Calculated properties

hexagonal nickel selenide (space group P6_3/mmc), calculated at 600 K by r2SCAN meta-GGA => lattice thermal conductivity κL 2.5 W/mK, monoisotopic lattice thermal conductivity 2.6 W/mK, lattice thermal conductivity at a crystallite size of 100 nm 2.3 W/mK, lattice component of thermal diffusivity 1.0 mm²/s, heat capacity at constant volume (Cv) 2.53 MJ/(m³ K), anharmonic linewidth/frequency (heat-capacity-weighted, %) 4.7